## NaCl-type mercury sulfide
r2SCAN-L results
unit cell volume (Z = 4): 172.4 Å³

## monoclinic Ba2Sr4Er3Nb3O18 (space group #12)
r2SCAN+rVV10 results
unit cell volume: 850.2 Å³
number of atoms in the cell: 60
volume per atom: 14.17 Å³

## orthorhombic Na2HgBr2Cl2 (space group #65)
BEEF-vdW results
unit cell volume: 397.5 Å³
number of atoms in the cell: 14

## trigonal intermetallic Ru2Rh3 (space group #164)
r2SCAN meta-GGA results
unit cell volume (Z = 1): 68.25 Å³

## rhombohedral Ga3Al2N3As2 (space group #160)
HISS results
unit cell volume (hexagonal axes, Z = 3): 445.8 Å³

## L12 TiPd3
LDA+SOC results
unit cell volume: 56.47 Å³
number of atoms in the cell: 4
volume per atom: 14.12 Å³

## half-Heusler YPdSb (space group #216)
r2SCANh results
unit cell volume (12 atoms): 282.6 Å³
volume per atom: 23.55 Å³

## monoclinic bismuth scandium aluminum telluride BiSc2AlTe5 (space group #6)
r2SCAN+rVV10 results
unit cell volume: 589.3 Å³
number of atoms in the cell: 18

## Tl2SeBr6 (space group I4/m)
DFT-LDA results
unit cell volume (18 atoms): 503.2 Å³

## NaCd2Ga (space group F-43m)
MACE-MPA-0 (machine-learned potential) results
unit cell volume: 362.1 Å³
number of atoms in the cell: 16

## tetragonal intermetallic HfAuMn (space group #107)
DFT (PBEsol) results
remark: not the ground state
unit cell volume: 101.1 Å³
number of formula units Z: 2

## Ag5Pb2O6 (space group P-31m)
DFT-LDA results
unit cell volume (Z = 1): 191.4 Å³
volume per atom: 14.73 Å³

## B4C3 (space group R-3m)
revPBE results
unit cell volume (hexagonal axes, 21 atoms): 136.3 Å³
volume per atom: 6.491 Å³

## RbLi2ScAs2 (space group P-3m1)
DFT (PBEsol) results
unit cell volume (6 atoms): 131.8 Å³

## monoclinic scandium tantalate (space group #12)
HSE06 hybrid DFT results
unit cell volume: 326.9 Å³
number of atoms in the cell: 24

## triclinic scandium tungsten arsenide ScWAs3 (space group #1)
r2SCAN+rVV10 results
unit cell volume: 1491 Å³
number of formula units Z: 16

## osbornite (titanium nitride)
DFT (PBE) results
unit cell volume (Z = 4): 76.74 Å³

## monoclinic Ba2CaZnC4O12 (space group #6)
SevenNet-l3i5+D3(BJ) (machine-learned potential) results
unit cell volume: 257.8 Å³
number of atoms in the cell: 20
volume per atom: 12.89 Å³

## monoclinic CuAlSi2As4 (space group #7)
r2SCAN meta-GGA results
unit cell volume: 337.6 Å³
number of formula units Z: 2
volume per atom: 21.10 Å³

## V3Sb (space group Cmcm)
r2SCAN meta-GGA results
unit cell volume: 242.7 Å³
number of formula units Z: 4

## Zr3Ga (space group Pm-3n)
DFT (PBEsol) results
unit cell volume: 160.7 Å³
number of formula units Z: 2

## Th3P4-type La3Se4
BLYP results
unit cell volume (28 atoms): 807.0 Å³

## HfSnSSe3 (space group Cm)
r2SCAN+D3(BJ) results
unit cell volume: 301.1 Å³
number of atoms in the cell: 12
volume per atom: 25.09 Å³

## triclinic CdSbP (space group #1)
SG4 results
unit cell volume (6 atoms): 152.3 Å³

## HfZrO4 (space group Cmmm)
WC results
unit cell volume (12 atoms): 151.0 Å³
volume per atom: 12.59 Å³

## Sr2CrO3 (space group Imm2)
r2SCAN+U results
unit cell volume (Z = 6): 535.3 Å³

## tetragonal molybdenum rhenium silicide Mo2ReSi6 (space group #139)
r2SCAN meta-GGA results
unit cell volume: 238.1 Å³
number of formula units Z: 2
volume per atom: 13.23 Å³

## Sc4AsTe4 (space group I4/m)
HISS results
unit cell volume (18 atoms): 479.4 Å³

## cubic cesium holmium bromide Cs3HoBr6 (space group #225)
DFT (PBEsol) results
unit cell volume (40 atoms): 1793 Å³

## LuV6S8 (space group P2/c)
r2SCAN meta-GGA results
unit cell volume (30 atoms): 518.1 Å³

## monoclinic SrCa2Si2As4 (space group #15)
r2SCAN meta-GGA results
unit cell volume: 900.7 Å³
number of atoms in the cell: 36

## double perovskite strontium yttrium tantalate
HSE06 hybrid DFT results
unit cell volume (20 atoms): 280.7 Å³